Simulation summary

lead cadmium sulfide (Pb2CdS3) (space group #139), +0.5% biaxial strain in the (110) plane by DFT (r2SCAN) → E(ε) − E(0) 0.466 meV atom⁻¹, avg. in-plane stress (+ = tension) 0.591 GPa
Mg-Rh-Au compound Mg5RhAu6 (space group #71) by DFT (r2SCAN) → small-sphere absorption in water over the 400–700 nm range 15 μm²/μm³, small-sphere absorption in water over the 700–1350 nm range 3.4 μm²/μm³